formula  symmetry  functional  result
Nb2VSi6  C222  revPBE  cell volume V 257.3 Å³; number of atoms in the cell 18
Hg3BiI3  Pm  DFT (PBEsol)  cell volume V 271.5 Å³; number of formula units Z 1
tetragonal NiPd4In5  P4/mmm  r2SCAN meta-GGA  cell volume V 169.7 Å³; number of formula units Z 1
tetragonal BaSrZr2O6  P4/mmm  r2SCAN meta-GGA  cell volume V 145.6 Å³; number of atoms in the cell 10
trigonal Ta2W3V4  P-3m1  AM05  cell volume V 132.6 Å³; number of atoms in the cell 9
orthorhombic LaIrZn  Imma  PET-OMAD-S (machine-learned potential)  cell volume V 224.5 Å³; number of formula units Z 4
rhombohedral tristrontium dibismuthide  R-3c  MACE-MPA-0 (machine-learned potential)  cell volume V (hexagonal axes) 1392 Å³; number of formula units Z 6
LiYRhSb  F-43m  r2SCAN meta-GGA  cell volume V (16 atoms) 290.4 Å³; volume per atom 18.15 Å³
rhombohedral Cu3VO3Te  R3m  TPSSh  cell volume V (hexagonal axes) 412.1 Å³; number of atoms in the cell 24
elpasolite Cs2NaYF6  Fm-3m  HSE06 hybrid DFT  cell volume V (40 atoms) 757.6 Å³
tetragonal LiAgIn2S4  I-4  r²SCANh  cell volume V 378.2 Å³; number of formula units Z 2
cubic Hf3Sn  Pm-3n  HSE12s  cell volume V (Z = 2) 171.5 Å³; volume per atom 21.44 Å³